First-principles data

HISS gives CoNi$_{3}$ in R-3m, #166 ((0001) biaxial strain, ε = +2.4%) (remark: doubtful: it relaxed to a cell whose proportions differ from the given one's by over 8%) a calculated electronic band gap of 0.00 eV.